DFT results

r2SCAN+rVV10 shifted to the HSE06 gap predicts that C13H17ClN2O (space group P-1) has a static index of refraction (electronic only) of 1.70, an optical permittivity ε_opt of 2.90, a refractive index at 589 nm of 1.73, a Δn(λ → ∞) of 0.201, a birefringence at 589 nm of 0.227 and an Abbe number V_d of 32.
r2SCAN+rVV10 shifted to the HSE06 gap predicts that LaLi2KBr6 (space group R3) has a static index of refraction (electronic only) of 1.77, an optical permittivity ε_opt of 3.14, a refractive index at 589 nm of 1.80, a Δn(λ → ∞) of 0.014, a birefringence at 589 nm of 0.015 and an Abbe number V_d of 36.
r2SCAN shifted to the HSE06 gap predicts that HgCo2S4 (space group Fd-3m) has a static index of refraction (electronic only) of 3.33, an optical permittivity ε_opt of 11.1, a refractive index at 589 nm of 4.19, an energy at which direct absorption first reaches 1 per micrometre of 2.01 eV, a calculated absorption edge offset above E_g of 0.60 eV and an energy at which direct absorption first reaches 10 per micrometre of 2.31 eV.
r2SCAN+rVV10 shifted to the HSE06 gap gives C15H15FN4O4 (space group P-1) a static index of refraction (electronic only) of 1.74, an optical permittivity ε_opt of 3.01, a refractive index at 589 nm of 1.78, a Δn(λ → ∞) of 0.393, a birefringence at 589 nm of 0.447 and an Abbe number V_d of 23.
r2SCAN shifted to the HSE06 gap gives YCuS2 (space group P-421m) a static index of refraction (electronic only) of 2.58, an optical permittivity ε_opt of 6.68, a refractive index at 589 nm of 2.81, a Δn(λ → ∞) of 0.147, a birefringence at 589 nm of 0.184 and an energy at which direct absorption first reaches 1 per micrometre of 2.57 eV.
r2SCAN shifted to the HSE06 gap predicts that Na2SHI (space group P2_1/m) has a static index of refraction (electronic only) of 1.83, an optical permittivity ε_opt of 3.33, a refractive index at 589 nm of 1.87, a Δn(λ → ∞) of 0.010, a birefringence at 589 nm of 0.005 and an Abbe number V_d of 25.
r2SCAN shifted to the HSE06 gap predicts that SrBF10P (space group P-62m) has a static index of refraction (electronic only) of 1.36, an optical permittivity ε_opt of 1.86, a refractive index at 589 nm of 1.37, a Δn(λ → ∞) of 0.001, a birefringence at 589 nm of 0.001 and an Abbe number V_d of 150.
r2SCAN+U shifted to the HSE06 gap predicts that UYLi2F8 (space group I-4) has a static index of refraction (electronic only) of 1.55, an optical permittivity ε_opt of 2.40, a refractive index at 589 nm of 1.57, a Δn(λ → ∞) of 0.022, a birefringence at 589 nm of 0.024 and an Abbe number V_d of 38.